Calculated properties

Ti19S20 [Cm]; r2SCAN; volume of the unit cell (78 atoms): 1190 Å³; volume per atom: 15.25 Å³
Mo8Cu [I4/mmm]; PBEsol; unit-cell volume (Z = 2): 269.9 Å³
Cu3SbTe4 [I-42m]; SOGGA; unit cell volume (16 atoms): 429.1 Å³
LuSi2NbO8 [I-4m2]; MACE-MPA-0 (machine-learned potential); unit cell volume: 268.1 Å³; number of atoms in the cell: 24
SrW2Se6 [C2/m]; r2SCAN; unit cell volume: 490.7 Å³; number of formula units Z: 2
RuTiC [Pmn21]; r2SCAN; unit cell volume (6 atoms): 71.24 Å³
PtHfS4 [P2/m]; rev-vdW-DF2; conventional cell volume (Z = 1): 121.8 Å³; volume per atom: 20.30 Å³
BiPtS [P213]; r2SCAN; unit-cell volume (12 atoms): 256.4 Å³; volume per atom: 21.37 Å³